Calculated properties

Ba2HfGeO6 (Fm-3m)
functional: DFT-HSE06
ΔHf: -2.85 eV per atom